DFT results

Ba5Ru2O10 [P6_3/mmc, hexagonal], O 1s, reference: IrO2, in space group 136; r2SCAN meta-GGA; binding energy relative to the valence band maximum: 528.22 eV; core-level shift: -1.78 eV; initial-state contribution to the core-level shift: -2.52 eV; final-state relaxation component of ΔBE: 0.73 eV
Ca2GeO4 [Pnma, orthorhombic], Ge 3d5/2; HSE06 hybrid DFT; binding energy relative to the valence band maximum: 27.85 eV